Nb5C4N (P-6m2) | DFT-r2SCAN | formation energy -0.8 eV/atom
Fm-3m KBr(100) on P63/mmc MoTe2(0001) | r2SCAN+rVV10 | work of separation 0.215 J/m² | shortest distance across 3.73 Å | interface dipole -0.266 eV
AgPdO3 (Cmmm) | DFT-r2SCAN | volume 12 Å³/atom
Ba-Ca-Au compound Ba$_2$CaAu$_2$ (P4/mbm, No. 127) | DFT-r2SCAN | resistivity times mean free path along worst axis 29.5 ×10⁻¹⁶ Ω m²